crystal  space group  method  remark  result
Be2Zn5Hg3Te10  Pm  PBEsol  -  cell volume 572.6 Å³; number of atoms in the cell 20; volume per atom 28.63 Å³
Li4Ni3Sn(PO4)4  Pm  r2SCAN+U  -  cell volume (28 atoms) 300.4 Å³
CsAlS2  C2/c, no. 15  PET-OMAD-S (machine-learned potential)  -  cell volume (Z = 4) 479.9 Å³
IrRh6Cd  P4/mmm, no. 123  HSE06  -  cell volume 113.5 Å³; number of atoms in the cell 8; volume per atom 14.19 Å³
Li3YF6  Pmn2_1, no. 31  r2SCAN  -  cell volume 217.0 Å³; number of atoms in the cell 20
GaAlS3  P321, no. 150  r2SCAN+rVV10  -  cell volume (Z = 14) 1437 Å³
W4B3  C2/m, no. 12  r2SCAN  -  cell volume (14 atoms) 161.0 Å³; volume per atom 11.50 Å³
Ba2CaZr3O9  Cmmm, no. 65  MACE-MPA-0 (machine-learned potential)  -  cell volume 452.2 Å³; number of atoms in the cell 30
wurtzite aluminum antimonide  -  PBE+D3(BJ)  -  cell volume (Z = 2) 116.1 Å³
dicobalt silicide  Fm-3m, no. 225  r2SCAN  -  cell volume 142.9 Å³; number of formula units Z 4
MgCdZn2Se4  Cm, no. 8  MACE-MPA-0 (machine-learned potential)  -  cell volume 418.7 Å³; number of formula units Z 2; volume per atom 26.17 Å³
Tl2TiF6  P-3m1, no. 164  PBEsol  -  cell volume 142.7 Å³; number of formula units Z 1; volume per atom 15.86 Å³
Pb2SnS3  P-3m1, no. 164  PET-OMAD-S (machine-learned potential)  -  cell volume 150.0 Å³; number of formula units Z 1
AuCoS2  P6_3/mmc, no. 194  SevenNet-l3i5 (machine-learned potential)  -  cell volume 138.6 Å³; number of formula units Z 2
RuNiGaAl  Pmmm, no. 47  optB86b-vdW  -  cell volume (Z = 1) 51.06 Å³
Sc3Al3C2O5  P6_3/mmc, no. 194  r2SCAN  -  cell volume (Z = 2) 289.1 Å³
Ti2CBr2  R-3m, no. 166  r2SCAN+rVV10  -  cell volume (hexagonal axes, Z = 3) 258.2 Å³
In3GaPSb3  Cm, no. 8  PBEsol  -  cell volume 489.7 Å³; number of formula units Z 2
TiNb4Te2Se6  P6_3/mmc, no. 194  PBEsol  -  cell volume (Z = 2) 538.2 Å³; volume per atom 20.70 Å³
Ti2CuB2  Cmmm, no. 65  SOGGA  -  cell volume (Z = 2) 105.3 Å³; volume per atom 10.53 Å³
KCoMnTe2  Cc  r2SCAN  -  cell volume 547.0 Å³; number of atoms in the cell 20
Cu4CoSn2S7  C2, no. 5  r2SCAN  not the ground state  cell volume 549.5 Å³; number of atoms in the cell 28
Ca6TbFe4Sb13  P4/m, no. 83  PBE  -  cell volume (Z = 1) 590.9 Å³
rock-salt lanthanum phosphide  -  revPBE  -  cell volume 225.6 Å³; number of formula units Z 4; volume per atom 28.20 Å³
CaMoAsO6  P312, no. 149  PBEsol+U  -  cell volume (9 atoms) 111.2 Å³
La2YScO6  P3m1, no. 156  PBE  -  cell volume (Z = 1) 146.8 Å³
LiSbBr6  R-3, no. 148  r2SCAN+rVV10  -  cell volume (hexagonal axes) 678.7 Å³; number of formula units Z 3
CuPd2S4  Fd-3m  r2SCAN  -  cell volume 982.8 Å³; number of atoms in the cell 56
Hf2ZrN  Pnna, no. 52  r2SCAN  -  cell volume (16 atoms) 283.5 Å³
LaY2In  Imm2  r2SCAN  -  cell volume 251.5 Å³; number of atoms in the cell 8
CdSnF4  Aem2, no. 39  r2SCAN+rVV10  -  cell volume (24 atoms) 344.9 Å³
inverse perovskite Ti3InN  -  PBE  -  cell volume (Z = 1) 74.05 Å³; volume per atom 14.81 Å³